Calculated properties

r2SCAN run on diniobium nitride in P6_3/mmc finished: net spin moment = 0.00 Bohr magnetons per atom